First-principles data

| compound | symmetry | method | remark | result |
|---|---|---|---|---|
| AcPtSi | I41md, No. 109 | r2SCAN | - | net moment m per formula unit 0.00 Bohr magnetons |
| C15 NaPt2 | Fd-3m, No. 227 | r2SCAN | - | total magnetic moment 0.00 μB/formula unit |
| Ta4Cr2C3As3 | C2/c, No. 15 | r2SCAN | - | magnetic moment per formula unit 4.59 μB |
| Fe4B3 | C2/c | PBEsol | - | magnetic moment per formula unit 6.21 μB |
| zircon-type thulium orthovanadate | - | HSE06 | other calculations of this phase find no net moment | total spin moment 2.00 μB per formula unit |
| Bi2IrVTe6 | Pm, No. 6 | r²SCAN+rVV10 | - | magnetic moment 0.00 μB/formula unit |
| ScNb2C2N | I4/mmm, No. 139 | r2SCAN | - | total spin moment 0.00 μB per formula unit |
| CsRb3Cl4 | P4/mmm | r²SCAN+rVV10 | - | net magnetic moment 0.00 μB per formula unit |
| ScZr3Ni2 | Cmmm, No. 65 | r2SCAN | the magnetic order is undecided | total spin moment 0.60 μB per formula unit |
| ZnRhCo2C | P4/mmm | rSCAN | another spin order may be lower | total spin moment 1.96 μB per formula unit |
| NiCu | C2/m | vdW-DF-C09 | - | total spin moment 0.04 μB/formula unit |
| Zr7GeO16 | P1, No. 1 | r2SCAN | - | net moment m per formula unit 0.00 Bohr magnetons |